First-principles data

formula, space group, theory, conventional cell volume (4 atoms) [Å³]
CdSe2Sn, No. 99, rev-vdW-DF2, 108.6